Simulation summary

r2SCAN+rVV10 predicts that MgSiAs2(101) with an AgAlSe2(101) overlayer, coincidence cell 2 (remark: this method missed its lab check) has a valence band offset Ev(AgAlSe2) − Ev(MgSiAs2) of 0.05 eV and a conduction band offset Ec(AgAlSe2) − Ec(MgSiAs2) of 0.38 eV.
r2SCAN meta-GGA predicts that 14H-SiC (calculated at 300 K) has a percentage ratio of third-order to harmonic forces under classical thermal sampling of 10, a percentage share of four-phonon interactions in the scattering of heat-conducting phonons of 1 and a coherence contribution to lattice thermal conductivity in percent of 1.